DFT results

compound	symmetry	case	functional	result
rhombohedral PdNi	R-3m	-	LDA (VWN)	mean density of states in a window of roughly ±0.4 eV centred on EF 1.591 states/eV per atom; spin polarisation in the vicinity of the Fermi level -55.90 %; largest local magnetic moment (spin contribution) 0.815 μB
Ti3NbMoAl	I4/mmm	-	DFT (PBEsol)	mean density of states in a window of roughly ±0.4 eV centred on EF 1.219 states/eV per atom; modulus of rigidity (Hill average) 42.45 GPa; VRH Young's modulus 115.8 GPa; elastic constant C11 222.7 GPa; elastic constant C12 99.18 GPa; elastic constant C13 108.4 GPa
tetragonal YRuPdSi2	I-4m2	neutral antisite Y on the Ru sublattice (Y_{Ru}), 25-atom simulation cell	r2SCAN meta-GGA	mean density of states in a window of roughly ±0.4 eV centred on EF 0.347 states/eV per atom
cubic Ir7Cu	Fm-3m	neutral Cu vacancy defect (Vac_{Cu}), 32-atom simulation cell	DFT (PBEsol)	mean density of states in a window of roughly ±0.4 eV centred on EF 1.137 states/eV per atom